Calculated properties

r²SCAN predicts that Mg3Sc2Al8Te8S10 in R-3m has a unit cell volume (hexagonal axes, 93 atoms) of 2484 Å³ and a volume per atom of 26.71 Å³.
PBE predicts that Zr3Cd in Pm-3m has a conventional cell volume of 88.76 Å³ and a number of atoms in the cell of 4.
PBEsol gives PdAuAgIn in I-4m2 a cell volume V (Z = 2) of 135.4 Å³.
LDA gives MnP-type ZrTe in Pnma a volume of the unit cell (Z = 4) of 188.0 Å³ and a volume per atom of 23.49 Å³.
AM05 predicts that LuTiN2 in R-3m has a cell volume (hexagonal axes) of 131.4 Å³ and a number of formula units Z of 3.
r²SCAN gives LaThPbSb in P4/nmm a cell volume of 276.6 Å³ and a number of atoms in the cell of 8.
r²SCAN predicts that SrCaMoO5 in P21/c has a unit cell volume of 448.6 Å³ and a number of formula units Z of 4.
r²SCAN predicts that magnesium monoxide in P42/mnm has a cell volume (8 atoms) of 98.76 Å³.
PET-OMat-S (machine-learned potential) gives IrPd in Fddd a volume of the conventional unit cell (Z = 8) of 235.6 Å³.
MACE-MPA-0 (machine-learned potential) gives niccolite (nickel monoarsenide) a cell volume V of 58.48 Å³, a number of formula units Z of 2 and a volume per atom of 14.62 Å³.
PBEsol gives NiSc2O4 in I4/mmm (remark: doubtful) a cell volume of 145.5 Å³ and a number of formula units Z of 2.
r2SCAN+rVV10 gives Hg7BeSe8 in F-43m a cell volume (64 atoms) of 1744 Å³.
r²SCAN predicts that MgScTi in P4/nmm has a volume of the conventional unit cell of 126.8 Å³, a number of formula units Z of 2 and a volume per atom of 21.13 Å³.
PET-MAD-S 1.6 (machine-learned potential) gives Nb3InN in Cmcm a unit cell volume of 321.8 Å³ and a number of formula units Z of 4.
r²SCAN gives MgAl in Cmcm a cell volume (Z = 4) of 154.2 Å³.
PBE gives cadmium diphosphide in I4122 a volume of the unit cell (12 atoms) of 277.2 Å³.
r2SCAN+D3(BJ) gives Ga2Al2PSbAs2 in Pm a unit cell volume of 187.1 Å³, a number of formula units Z of 1 and a volume per atom of 23.38 Å³.
PBEsol predicts that Na in Im-3m has a cell volume of 71.67 Å³, a number of atoms in the cell of 2 and a volume per atom of 35.83 Å³.
HSE12s gives Ti2NbV2Fe in C2/m a conventional cell volume (12 atoms) of 177.1 Å³.
PET-MAD-S 1.6 (machine-learned potential) gives KSrCl3 in P4/mbm a unit cell volume of 332.1 Å³, a number of atoms in the cell of 10 and a volume per atom of 33.21 Å³.
PBE+U predicts that Co3MnSiO7 in P63 has a cell volume V (Z = 2) of 257.0 Å³.
r2SCAN+D3(BJ) gives HfTiTeS2Se in P1 a unit cell volume of 289.4 Å³, a number of atoms in the cell of 12 and a volume per atom of 24.12 Å³.
r²SCAN gives cubic diamond (carbon) a cell volume V of 45.24 Å³ and a number of atoms in the cell of 8.
rigid-ion Morse (force field) gives spinel dimagnesium silicate a volume of the unit cell of 542.0 Å³, a number of atoms in the cell of 56 and a volume per atom of 9.678 Å³.
r²SCAN gives MoGaSb in I4mm a conventional cell volume (6 atoms) of 103.2 Å³.
r2SCAN+D3(BJ) predicts that elemental magnesium in Im-3m has a volume of the unit cell (2 atoms) of 44.03 Å³.
PET-MAD-S 1.6+D3(BJ) (machine-learned potential) predicts that SnGe2SSe5 in Cm has a conventional cell volume of 420.9 Å³ and a number of atoms in the cell of 18.
MACE-MPA-0 (machine-learned potential) gives BaSrZrSnO6 in P4/mmm a unit cell volume (20 atoms) of 294.1 Å³.
HISS gives Pd3Cu in P4/mmm a cell volume V (Z = 1) of 57.06 Å³ and a volume per atom of 14.26 Å³.
r²SCAN gives UNi2Si2 in I4/mmm a volume of the unit cell of 149.4 Å³ and a number of formula units Z of 2.
r2SCAN+rVV10 gives BeGaAsTe in Pmn21 a unit cell volume (8 atoms) of 185.0 Å³.
r²SCAN gives CaAlBO4 in I-4 a unit cell volume (Z = 2) of 163.1 Å³.